According to r2SCAN, Ag2Au4Zn5 (space group P2/m, monoclinic) has a volume of the conventional unit cell of 180.8 Å³, a number of formula units Z of 1 and a volume per atom of 16.44 Å³.

According to MACE-MPA-0 (machine-learned potential), HfZrSnSiSe8 (space group Pmmm, orthorhombic) has a volume of the conventional unit cell of 309.4 Å³ and a number of formula units Z of 1.

According to r2SCAN, La4RhO7 (space group C2/m, monoclinic) has a volume of the conventional unit cell of 371.3 Å³ and a number of atoms in the cell of 24.

According to PET-OMat-S (machine-learned potential), elemental manganese (space group Fm-3m, cubic) has a volume of the conventional unit cell (4 atoms) of 44.71 Å³.

According to r2SCAN, Sc2AgGa (space group Fm-3m, cubic) has a volume of the conventional unit cell (16 atoms) of 310.6 Å³.

According to r2SCAN+rVV10, Zn2OTe (space group P4_12_12, tetragonal) has a volume of the conventional unit cell (16 atoms) of 302.2 Å³.

According to HISS, LaPt2Mg2 (space group P4/mmm, tetragonal) has a volume of the conventional unit cell (5 atoms) of 106.2 Å³ and a volume per atom of 21.24 Å³.

At the r2SCAN level, wollastonite (monocalcium silicate) (space group P-1, triclinic) shows a volume of the conventional unit cell of 397.5 Å³, a number of atoms in the cell of 30 and a volume per atom of 13.25 Å³.

At the r2SCAN level, Y2Ir3Al (space group R-3m) shows a volume of the conventional unit cell (hexagonal axes) of 320.8 Å³, a number of atoms in the cell of 18 and a volume per atom of 17.82 Å³.

According to r2SCAN, TmB12C2 (space group Immm, orthorhombic) has a volume of the conventional unit cell (30 atoms) of 226.8 Å³.

At the r2SCAN level, ScTc (space group Pm-3m, cubic) shows a volume of the conventional unit cell (2 atoms) of 33.78 Å³ and a volume per atom of 16.89 Å³.

At the PBE level, CsRbZn2Br6 (space group P-6m2, hexagonal) shows a volume of the conventional unit cell of 331.4 Å³ and a number of atoms in the cell of 10.

According to r2SCAN, MgPdIn (space group Pnma) has a volume of the conventional unit cell (12 atoms) of 222.6 Å³.

At the r2SCAN level, thulium(III) phosphate (space group I4_1/amd, tetragonal) shows a volume of the conventional unit cell (24 atoms) of 275.0 Å³.

According to r2SCAN, Ca11Sn(O2)6F12 (space group P1) has a volume of the conventional unit cell (Z = 1) of 479.5 Å³.

According to r2SCAN+rVV10, ZnBeTe2 (space group I-42d, tetragonal) has a volume of the conventional unit cell of 401.1 Å³ and a number of formula units Z of 4.